Simulation summary

tetragonal Al$_6$AuNiY$_2$ (space group P4mm) by DFT (r2SCAN) (remark: metallic, and in good metals electrons carry most of the heat) → B/G 2.03, longitudinal sound velocity 5.54 km s⁻¹, transverse sound velocity 3.02 km s⁻¹, average elastic wave velocity v$_m$ 3.37 km s⁻¹, Debye temp. 379 K, κ$_{ph}$,min 0.92 W/(m K)
monoclinic O$_5$Ta$_2$ (space group Cm) by DFT (r2SCAN) → B/G 1.89, longitudinal sound velocity 5.55 km s⁻¹, transverse sound velocity 3.09 km s⁻¹, average elastic wave velocity v$_m$ 3.45 km s⁻¹, Debye temp. 439 K, κ$_{ph}$,min 1.2 W/(m K); vs expt.: O5Ta2 (phase not stated): longitudinal speed of sound = 4.8 km/s (textured polycrystalline sputtered film), transverse speed of sound = 2.6 km/s (textured sputtered film, surface acoustic waves)
orthorhombic CoCuGeS$_4$ (space group Imma) by DFT (r2SCAN) → B/G 1.71, longitudinal sound velocity 6.36 km s⁻¹, transverse sound velocity 3.64 km s⁻¹, average elastic wave velocity v$_m$ 4.05 km s⁻¹, Debye temp. 475 K, κ$_{ph}$,min 1.2 W/(m K)
orthorhombic AuO$_3$Sc (space group Cmmm) by DFT (r2SCAN) → B/G 2.82, longitudinal sound velocity 5.59 km s⁻¹, transverse sound velocity 2.74 km s⁻¹, average elastic wave velocity v$_m$ 3.08 km s⁻¹, Debye temp. 392 K, κ$_{ph}$,min 1.1 W/(m K)
Yb2ZnOsO6 (space group C2/m) by DFT (r2SCAN) → B/G 3.53, longitudinal sound velocity 4.79 km s⁻¹, transverse sound velocity 2.17 km s⁻¹, average elastic wave velocity v$_m$ 2.45 km s⁻¹, Debye temp. 321 K, κ$_{ph}$,min 0.99 W/(m K)
cubic GaMoTiV (space group F$\bar{4}$3m) by DFT (r2SCAN) (remark: metallic, and in good metals electrons carry most of the heat) → B/G 2.43, longitudinal sound velocity 5.82 km s⁻¹, transverse sound velocity 3.00 km s⁻¹, average elastic wave velocity v$_m$ 3.36 km s⁻¹, Debye temp. 407 K, κ$_{ph}$,min 1.1 W/(m K)
tetragonal As$_4$Ba$_2$MgPd$_3$ (space group P$\bar{4}$m2) by DFT (r2SCAN) (remark: metallic, and in good metals electrons carry most of the heat) → B/G 2.08, longitudinal sound velocity 4.24 km s⁻¹, transverse sound velocity 2.29 km s⁻¹, average elastic wave velocity v$_m$ 2.56 km s⁻¹, Debye temp. 273 K, κ$_{ph}$,min 0.63 W/(m K)
tetragonal CrFe$_3$Ta$_4$ (space group P4/mmm) by DFT (r2SCAN) (remark: metallic, and in good metals electrons carry most of the heat) → B/G 2.41, longitudinal sound velocity 4.93 km s⁻¹, transverse sound velocity 2.55 km s⁻¹, average elastic wave velocity v$_m$ 2.85 km s⁻¹, Debye temp. 349 K, κ$_{ph}$,min 0.94 W/(m K)
monoclinic C$_5$H$_8$AgBrN$_2$ (space group C2/c) by r²SCAN+rVV10 → B/G 3.22, longitudinal sound velocity 2.70 km s⁻¹, transverse sound velocity 1.26 km s⁻¹, average elastic wave velocity v$_m$ 1.42 km s⁻¹, Debye temp. 191 K, κ$_{ph}$,min 0.59 W/(m K)
pyrite-type OsTe$_2$ by DFT (r2SCAN) → B/G 1.42, longitudinal sound velocity 4.94 km s⁻¹, transverse sound velocity 2.98 km s⁻¹, average elastic wave velocity v$_m$ 3.29 km s⁻¹, Debye temp. 348 K, κ$_{ph}$,min 0.77 W/(m K)
tetragonal BeCdS$_2$ (space group I$\bar{4}$2d) by DFT (r2SCAN) → B/G 2.18, longitudinal sound velocity 5.52 km s⁻¹, transverse sound velocity 2.95 km s⁻¹, average elastic wave velocity v$_m$ 3.29 km s⁻¹, Debye temp. 367 K, κ$_{ph}$,min 0.89 W/(m K)
tetragonal AsCaRh (space group I4/mmm) by DFT (r2SCAN) (remark: metallic, and in good metals electrons carry most of the heat) → B/G 1.73, longitudinal sound velocity 4.83 km s⁻¹, transverse sound velocity 2.76 km s⁻¹, average elastic wave velocity v$_m$ 3.07 km s⁻¹, Debye temp. 339 K, κ$_{ph}$,min 0.79 W/(m K)
tetragonal AgAuSi$_2$Y (space group I$\bar{4}$m2) by DFT (r2SCAN) (remark: metallic, and in good metals electrons carry most of the heat) → B/G 2.05, longitudinal sound velocity 4.88 km s⁻¹, transverse sound velocity 2.65 km s⁻¹, average elastic wave velocity v$_m$ 2.96 km s⁻¹, Debye temp. 334 K, κ$_{ph}$,min 0.82 W/(m K)
tetragonal BInIr$_2$Ni (space group P4/mmm) by DFT (r2SCAN) (remark: metallic, and in good metals electrons carry most of the heat) → B/G 2.83, longitudinal sound velocity 4.90 km s⁻¹, transverse sound velocity 2.40 km s⁻¹, average elastic wave velocity v$_m$ 2.70 km s⁻¹, Debye temp. 338 K, κ$_{ph}$,min 0.96 W/(m K)
tetragonal MoZnZr$_6$ (space group I4/mmm) by DFT (r2SCAN) (remark: metallic, and in good metals electrons carry most of the heat) → B/G 2.34, longitudinal sound velocity 4.89 km s⁻¹, transverse sound velocity 2.55 km s⁻¹, average elastic wave velocity v$_m$ 2.86 km s⁻¹, Debye temp. 309 K, κ$_{ph}$,min 0.73 W/(m K)
Li4Ba3Sb4 (space group Immm) by r²SCAN+rVV10 (remark: metallic, and in good metals electrons carry most of the heat) → B/G 1.32, longitudinal sound velocity 3.78 km s⁻¹, transverse sound velocity 2.32 km s⁻¹, average elastic wave velocity v$_m$ 2.56 km s⁻¹, Debye temp. 249 K, κ$_{ph}$,min 0.50 W/(m K)
tetragonal MoNb$_6$Pt (space group I4/mmm) by DFT (r2SCAN) (remark: metallic, and in good metals electrons carry most of the heat) → B/G 3.06, longitudinal sound velocity 5.37 km s⁻¹, transverse sound velocity 2.56 km s⁻¹, average elastic wave velocity v$_m$ 2.88 km s⁻¹, Debye temp. 332 K, κ$_{ph}$,min 0.87 W/(m K)
Co4NiRhIr2 (space group P4/mmm) by DFT (r2SCAN) (remark: metallic, and in good metals electrons carry most of the heat) → B/G 2.22, longitudinal sound velocity 5.33 km s⁻¹, transverse sound velocity 2.83 km s⁻¹, average elastic wave velocity v$_m$ 3.16 km s⁻¹, Debye temp. 406 K, κ$_{ph}$,min 1.1 W/(m K)
orthorhombic CaP$_4$Sr$_2$ (space group Fdd2) by r²SCAN+rVV10 → B/G 1.66, longitudinal sound velocity 5.22 km s⁻¹, transverse sound velocity 3.01 km s⁻¹, average elastic wave velocity v$_m$ 3.35 km s⁻¹, Debye temp. 342 K, κ$_{ph}$,min 0.74 W/(m K)
monoclinic Ba$_2$In$_2$Sn (space group C2/m) by DFT (r2SCAN) (remark: metallic, and in good metals electrons carry most of the heat) → B/G 1.51, longitudinal sound velocity 3.18 km s⁻¹, transverse sound velocity 1.89 km s⁻¹, average elastic wave velocity v$_m$ 2.09 km s⁻¹, Debye temp. 185 K, κ$_{ph}$,min 0.34 W/(m K)
tetragonal CrGaRh$_6$ (space group P4/mmm) by DFT (r2SCAN) (remark: metallic, and in good metals electrons carry most of the heat) → B/G 2.02, longitudinal sound velocity 5.93 km s⁻¹, transverse sound velocity 3.24 km s⁻¹, average elastic wave velocity v$_m$ 3.61 km s⁻¹, Debye temp. 450 K, κ$_{ph}$,min 1.2 W/(m K)
C8H11FeO5 (space group P21/m) by r²SCAN+rVV10 → B/G 2.20, longitudinal sound velocity 4.74 km s⁻¹, transverse sound velocity 2.52 km s⁻¹, average elastic wave velocity v$_m$ 2.82 km s⁻¹, Debye temp. 409 K, κ$_{ph}$,min 1.3 W/(m K)
monoclinic Ba$_2$Se$_2$SnTe$_2$ (space group P2$_1$/m) by r²SCAN+rVV10 → B/G 1.98, longitudinal sound velocity 2.98 km s⁻¹, transverse sound velocity 1.64 km s⁻¹, average elastic wave velocity v$_m$ 1.82 km s⁻¹, Debye temp. 166 K, κ$_{ph}$,min 0.32 W/(m K)
orthorhombic FIO$_2$ (space group P2$_1$2$_1$2$_1$) by r²SCAN+rVV10 → B/G 1.31, longitudinal sound velocity 3.32 km s⁻¹, transverse sound velocity 2.04 km s⁻¹, average elastic wave velocity v$_m$ 2.26 km s⁻¹, Debye temp. 277 K, κ$_{ph}$,min 0.70 W/(m K)